DFT results

PBE gives TaWMo (I4mm, tetragonal) a unit cell volume of 99.29 Å³ and a number of formula units Z of 2.
r²SCAN+D3(BJ) predicts that Cu$_2$SO$_4$ (dicopper sulfate) (P2/c, monoclinic) has a cell volume V of 174.8 Å³ and a number of atoms in the cell of 14.